DFT results

PdAuPb2 in No. 164 was studied in PET-OMAD, harmonic, on a structure that the potential relaxed and DFT didn't, where its upper edge divided by lower edge of the lowest-frequency gap in the phonon spectrum computed with a machine-learning force field (1 without a gap) equals 1.12, its zero-point energy from a machine-learned potential equals 15.2 meV per atom and its harmonic lattice entropy at 298 K from ML force field phonons equals 205.2 J/(mol K).

K3Nb3O6(BO3)2 in P31m was studied in a learned potential, harmonic, on a structure that the potential relaxed and DFT didn't, where its upper edge divided by lower edge of the lowest-frequency gap in the phonon spectrum computed with a machine-learning force field (1 without a gap) equals 1.09, its zero-point energy from a machine-learned potential equals 77.6 meV per atom and its harmonic lattice entropy at 298 K from ML force field phonons equals 414 J/(mol K).

Within a learned potential, harmonic, on a structure that the potential relaxed and DFT didn't, LaPt2AuIn4 in No. 123 (element: La) is found to have an upper edge divided by lower edge of the lowest-frequency gap in the phonon spectrum computed with a machine-learning force field (1 without a gap) of 1, a zero-point energy from a machine-learned potential of 19.7 meV per atom, a harmonic lattice entropy at 298 K from ML force field phonons of 358.4 J/(mol K), an average vibrational frequency of La from a machine-learning potential of 77 cm-1 and an rms displacement of La along one axis at 298 K from a machine-learned potential of 0.106 Å.

Within PET-MAD, harmonic, on a structure that the potential relaxed and DFT didn't, LiYSb2 in No. 129 is found to have an upper edge divided by lower edge of the lowest-frequency gap in the phonon spectrum computed with a machine-learning force field (1 without a gap) of 1.5, a zero-point energy from a machine-learned potential of 29.1 meV per atom and a harmonic lattice entropy at 298 K from ML force field phonons of 148.8 J/(mol K).

ZnBe4S5 in No. 44 was studied in a learned potential, harmonic, on a structure that the potential relaxed and DFT didn't, where its upper edge divided by lower edge of the lowest-frequency gap in the phonon spectrum computed with a machine-learning force field (1 without a gap) equals 1.27, its zero-point energy from a machine-learned potential equals 69.3 meV per atom and its harmonic lattice entropy at 298 K from ML force field phonons equals 173 J/(mol K).

Ba4HgGa in No. 123 was studied in a learned potential, harmonic, on a structure that the potential relaxed and DFT didn't, where its upper edge divided by lower edge of the lowest-frequency gap in the phonon spectrum computed with a machine-learning force field (1 without a gap) equals 1, its zero-point energy from a machine-learned potential equals 12.4 meV per atom and its harmonic lattice entropy at 298 K from ML force field phonons equals 331.2 J/(mol K).

Within PET-MAD, harmonic (on a structure that the potential relaxed and DFT didn't), K2LiSb in No. 63 is found to have an upper edge divided by lower edge of the lowest-frequency gap in the phonon spectrum computed with a machine-learning force field (1 without a gap) of 1.43, a zero-point energy from a machine-learned potential of 24.8 meV per atom, a harmonic lattice entropy at 298 K from ML force field phonons of 171.6 J/(mol K) and a harmonic vibrational heat capacity at T = 298 K using a machine-learning force field (MLFF) of 94.8 J/(mol K).

Within PET-MAD, harmonic (on a structure that the potential relaxed and DFT didn't), HfH2 in No. 139 (element: H) is found to have an upper edge divided by lower edge of the lowest-frequency gap in the phonon spectrum computed with a machine-learning force field (1 without a gap) of 4.91, a zero-point energy from a machine-learned potential of 156.0 meV per atom, a harmonic lattice entropy at 298 K from ML force field phonons of 39.6 J/(mol K), a harmonic vibrational heat capacity at T = 298 K using a machine-learning force field (MLFF) of 29.4 J/(mol K), an average vibrational frequency of H from a machine-learning potential of 1190 cm-1 and an rms displacement of H along one axis at 298 K from a machine-learned potential of 0.130 Å.

Within a learned potential, harmonic, on a structure that the potential relaxed and DFT didn't, ordered AgTe0.25S1.75 in No. 146 is found to have an upper edge divided by lower edge of the lowest-frequency gap in the phonon spectrum computed with a machine-learning force field (1 without a gap) of 1.06, a zero-point energy from a machine-learned potential of 32.1 meV per atom and a harmonic lattice entropy at 298 K from ML force field phonons of 109.5 J/(mol K).

Sc2Se3 in No. 148 was studied in a learned potential, harmonic, on a structure that the potential relaxed and DFT didn't, where its upper edge divided by lower edge of the lowest-frequency gap in the phonon spectrum computed with a machine-learning force field (1 without a gap) equals 1, its zero-point energy from a machine-learned potential equals 31.8 meV per atom and its harmonic lattice entropy at 298 K from ML force field phonons equals 164.5 J/(mol K).

Within a learned potential, harmonic, on a structure that the potential relaxed and DFT didn't, K2Al2As2O7 in No. 164 is found to have an upper edge divided by lower edge of the lowest-frequency gap in the phonon spectrum computed with a machine-learning force field (1 without a gap) of 1.09, a zero-point energy from a machine-learned potential of 71.4 meV per atom and a harmonic lattice entropy at 298 K from ML force field phonons of 276 J/(mol K).

K2TaSbO6 in No. 12 was studied in PET-MAD, harmonic (on a structure that the potential relaxed and DFT didn't), where its upper edge divided by lower edge of the lowest-frequency gap in the phonon spectrum computed with a machine-learning force field (1 without a gap) equals 1.07, its zero-point energy from a machine-learned potential equals 62.6 meV per atom, its harmonic lattice entropy at 298 K from ML force field phonons equals 226 J/(mol K) and its harmonic vibrational heat capacity at T = 298 K using a machine-learning force field (MLFF) equals 195 J/(mol K).

Mn2CuGa in No. 129 was studied in PET-OMat, harmonic (on a structure that the potential relaxed and DFT didn't), where its upper edge divided by lower edge of the lowest-frequency gap in the phonon spectrum computed with a machine-learning force field (1 without a gap) equals 1, its zero-point energy from a machine-learned potential equals 30.1 meV per atom, its harmonic lattice entropy at 298 K from ML force field phonons equals 133.2 J/(mol K) and its harmonic vibrational heat capacity at T = 298 K using a machine-learning force field (MLFF) equals 94.4 J/(mol K).

Zr5Pb3Se in No. 193 was studied in a learned potential, harmonic, on a structure that the potential relaxed and DFT didn't, where its upper edge divided by lower edge of the lowest-frequency gap in the phonon spectrum computed with a machine-learning force field (1 without a gap) equals 1, its zero-point energy from a machine-learned potential equals 25.9 meV per atom and its harmonic lattice entropy at 298 K from ML force field phonons equals 338.4 J/(mol K).

AgSb5S8 in No. 2 was studied in a learned potential, harmonic, on a structure that the potential relaxed and DFT didn't, where its upper edge divided by lower edge of the lowest-frequency gap in the phonon spectrum computed with a machine-learning force field (1 without a gap) equals 1, its zero-point energy from a machine-learned potential equals 31.2 meV per atom and its harmonic lattice entropy at 298 K from ML force field phonons equals 518 J/(mol K).

BaHfCl6 in P63/m was studied in PET-MAD, harmonic, on a structure that the potential relaxed and DFT didn't, where its upper edge divided by lower edge of the lowest-frequency gap in the phonon spectrum computed with a machine-learning force field (1 without a gap) equals 1.44, its zero-point energy from a machine-learned potential equals 27.1 meV per atom and its harmonic lattice entropy at 298 K from ML force field phonons equals 327.2 J/(mol K).

Within a learned potential, harmonic, on a structure that the potential relaxed and DFT didn't, LiGdReH6 in F-43m (element: H) is found to have an upper edge divided by lower edge of the lowest-frequency gap in the phonon spectrum computed with a machine-learning force field (1 without a gap) of 1.44, a zero-point energy from a machine-learned potential of 132.5 meV per atom, a harmonic lattice entropy at 298 K from ML force field phonons of 142.2 J/(mol K), an average vibrational frequency of H from a machine-learning potential of 995 cm-1 and an rms displacement of H along one axis at 298 K from a machine-learned potential of 0.187 Å.

Within a learned potential, harmonic, on a structure that the potential relaxed and DFT didn't, Y2IClO6 in P21212 (element: I) is found to have an upper edge divided by lower edge of the lowest-frequency gap in the phonon spectrum computed with a machine-learning force field (1 without a gap) of 1.07, a zero-point energy from a machine-learned potential of 67.4 meV per atom, a harmonic lattice entropy at 298 K from ML force field phonons of 202 J/(mol K), an average vibrational frequency of I from a machine-learning potential of 295 cm-1 and an rms displacement of I along one axis at 298 K from a machine-learned potential of 0.059 Å.

CsSrAs in No. 189 (element: Sr) was studied in PET-OMAD, harmonic (on a structure that the potential relaxed and DFT didn't), where its upper edge divided by lower edge of the lowest-frequency gap in the phonon spectrum computed with a machine-learning force field (1 without a gap) equals 1.12, its zero-point energy from a machine-learned potential equals 15.2 meV per atom, its harmonic lattice entropy at 298 K from ML force field phonons equals 154.5 J/(mol K), its harmonic vibrational heat capacity at T = 298 K using a machine-learning force field (MLFF) equals 73.8 J/(mol K) and its average vibrational frequency of Sr from a machine-learning potential equals 88 cm-1.

SrZn2Sb2 in No. 164 (element: Sr) was studied in a learned potential, harmonic, on a structure that the potential relaxed and DFT didn't, where its upper edge divided by lower edge of the lowest-frequency gap in the phonon spectrum computed with a machine-learning force field (1 without a gap) equals 1, its zero-point energy from a machine-learned potential equals 21.7 meV per atom, its harmonic lattice entropy at 298 K from ML force field phonons equals 210.0 J/(mol K), its average vibrational frequency of Sr from a machine-learning potential equals 107 cm-1 and its rms displacement of Sr along one axis at 298 K from a machine-learned potential equals 0.110 Å.

ordered SrHf0.5Zr0.5O3 in No. 14 was studied in a learned potential, harmonic, on a structure that the potential relaxed and DFT didn't, where its upper edge divided by lower edge of the lowest-frequency gap in the phonon spectrum computed with a machine-learning force field (1 without a gap) equals 1.07, its zero-point energy from a machine-learned potential equals 57.1 meV per atom and its harmonic lattice entropy at 298 K from ML force field phonons equals 114.5 J/(mol K).

RbSrBeF5 in No. 156 was studied in a learned potential, harmonic, on a structure that the potential relaxed and DFT didn't, where its upper edge divided by lower edge of the lowest-frequency gap in the phonon spectrum computed with a machine-learning force field (1 without a gap) equals 1.09, its zero-point energy from a machine-learned potential equals 54.7 meV per atom and its harmonic lattice entropy at 298 K from ML force field phonons equals 221.6 J/(mol K).

Within a learned potential, harmonic, on a structure that the potential relaxed and DFT didn't, ZrOsH6 in No. 166 (element: H) is found to have an upper edge divided by lower edge of the lowest-frequency gap in the phonon spectrum computed with a machine-learning force field (1 without a gap) of 1.03, a zero-point energy from a machine-learned potential of 163.6 meV per atom, a harmonic lattice entropy at 298 K from ML force field phonons of 99.2 J/(mol K), an average vibrational frequency of H from a machine-learning potential of 1130 cm-1 and an rms displacement of H along one axis at 298 K from a machine-learned potential of 0.170 Å.

KIn2AlF6 in No. 148 was studied in a learned potential, harmonic, on a structure that the potential relaxed and DFT didn't, where its upper edge divided by lower edge of the lowest-frequency gap in the phonon spectrum computed with a machine-learning force field (1 without a gap) equals 1.18, its zero-point energy from a machine-learned potential equals 43.8 meV per atom and its harmonic lattice entropy at 298 K from ML force field phonons equals 324 J/(mol K).

Within a learned potential, harmonic, on a structure that the potential relaxed and DFT didn't, Sr2PdC3 in P-3m1 is found to have an upper edge divided by lower edge of the lowest-frequency gap in the phonon spectrum computed with a machine-learning force field (1 without a gap) of 1, a zero-point energy from a machine-learned potential of 89.6 meV per atom and a harmonic lattice entropy at 298 K from ML force field phonons of 157.8 J/(mol K).

CsCaAlF6 in No. 216 was studied in PET-MAD, harmonic (on a structure that the potential relaxed and DFT didn't), where its upper edge divided by lower edge of the lowest-frequency gap in the phonon spectrum computed with a machine-learning force field (1 without a gap) equals 1.1, its zero-point energy from a machine-learned potential equals 51.2 meV per atom, its harmonic lattice entropy at 298 K from ML force field phonons equals 215.1 J/(mol K) and its harmonic vibrational heat capacity at T = 298 K using a machine-learning force field (MLFF) equals 189.9 J/(mol K).

Ta2Co3NiH in No. 8 (element: H) was studied in a learned potential, harmonic, on a structure that the potential relaxed and DFT didn't, where its upper edge divided by lower edge of the lowest-frequency gap in the phonon spectrum computed with a machine-learning force field (1 without a gap) equals 1.03, its zero-point energy from a machine-learned potential equals 61.5 meV per atom, its harmonic lattice entropy at 298 K from ML force field phonons equals 200.2 J/(mol K), its average vibrational frequency of H from a machine-learning potential equals 1248 cm-1 and its rms displacement of H along one axis at 298 K from a machine-learned potential equals 0.142 Å.

KBe4AsSe3 in Amm2 was studied in PET-OMat, harmonic (on a structure that the potential relaxed and DFT didn't), where its upper edge divided by lower edge of the lowest-frequency gap in the phonon spectrum computed with a machine-learning force field (1 without a gap) equals 1.59, its zero-point energy from a machine-learned potential equals 49.4 meV per atom, its harmonic lattice entropy at 298 K from ML force field phonons equals 247.5 J/(mol K) and its harmonic vibrational heat capacity at T = 298 K using a machine-learning force field (MLFF) equals 189.9 J/(mol K).

Within PET-MAD, harmonic (on a structure that the potential relaxed and DFT didn't), LiTlCl2 in No. 140 is found to have an upper edge divided by lower edge of the lowest-frequency gap in the phonon spectrum computed with a machine-learning force field (1 without a gap) of 1.41, a zero-point energy from a machine-learned potential of 26.8 meV per atom, a harmonic lattice entropy at 298 K from ML force field phonons of 170.8 J/(mol K) and a harmonic vibrational heat capacity at T = 298 K using a machine-learning force field (MLFF) of 94.0 J/(mol K).

K2Ni3Te4 in Fmmm was studied in a learned potential, harmonic, on a structure that the potential relaxed and DFT didn't, where its upper edge divided by lower edge of the lowest-frequency gap in the phonon spectrum computed with a machine-learning force field (1 without a gap) equals 1.4, its zero-point energy from a machine-learned potential equals 23.9 meV per atom and its harmonic lattice entropy at 298 K from ML force field phonons equals 374.4 J/(mol K).

Within a learned potential, harmonic, on a structure that the potential relaxed and DFT didn't, TiNb2Ge2 in No. 127 (element: Ge) is found to have an upper edge divided by lower edge of the lowest-frequency gap in the phonon spectrum computed with a machine-learning force field (1 without a gap) of 1, a zero-point energy from a machine-learned potential of 39.0 meV per atom, a harmonic lattice entropy at 298 K from ML force field phonons of 136.0 J/(mol K), an average vibrational frequency of Ge from a machine-learning potential of 217 cm-1 and an rms displacement of Ge along one axis at 298 K from a machine-learned potential of 0.059 Å.

Within a learned potential, harmonic, on a structure that the potential relaxed and DFT didn't, KFeO2 in No. 33 (element: K) is found to have an upper edge divided by lower edge of the lowest-frequency gap in the phonon spectrum computed with a machine-learning force field (1 without a gap) of 1.13, a zero-point energy from a machine-learned potential of 55.3 meV per atom, a harmonic lattice entropy at 298 K from ML force field phonons of 101.2 J/(mol K), an average vibrational frequency of K from a machine-learning potential of 132 cm-1 and an rms displacement of K along one axis at 298 K from a machine-learned potential of 0.147 Å. In the lab, KFeO2 (Pbca) shows a standard entropy of 87.9 J/(mol K) (298 K).